Within DFT (PBEsol), Ga<sub>2</sub>ZnGeO<sub>6</sub> (P-6m2, hexagonal) is found to have a conventional cell volume (Z = 1) of 108.1 Å³.
Al<sub>3</sub>Cu<sub>3</sub>Ru (R3m, rhombohedral) was studied in hybrid DFT (HSE06), where its unit cell volume (hexagonal axes, Z = 3) equals 287.5 Å³.
InAgSn8 (C222) was studied in HISS, where its unit cell volume equals 531.3 Å³ and its number of atoms in the cell equals 20.
Within r2SCAN+rVV10, C10H10Br4Cl2CuN2 (C2/c) is found to have a volume of the conventional unit cell (Z = 4) of 1685 Å³ and a volume per atom of 14.53 Å³.
Within PET-OMat-S (machine-learned potential), Ga<sub>2</sub>NP (P-3m1, trigonal) is found to have a unit cell volume (4 atoms) of 54.29 Å³.
Within r2SCAN+rVV10, BiNa<sub>2</sub>Cs (Pmmn, orthorhombic) is found to have a unit cell volume of 318.6 Å³, a number of atoms in the cell of 8 and a volume per atom of 39.83 Å³.
ZrFe6Ga6 (Immm) was studied in DFT (r2SCAN), where its cell volume (26 atoms) equals 362.2 Å³.
HgCu<sub>2</sub>I<sub>4</sub> (P-42m, tetragonal) was studied in DFT (r2SCAN), where its volume of the conventional unit cell (7 atoms) equals 235.2 Å³ and its volume per atom equals 33.60 Å³.